Calculated properties

Within RPA+ on r2SCAN's orbitals, copper hopping between interstitial positions in rhombohedral lanthanum aluminate (q = +2, unpaired electrons: 1) (remark: this method missed its lab check) is found to have a migration energy for three-dimensional diffusion of 2.17 eV.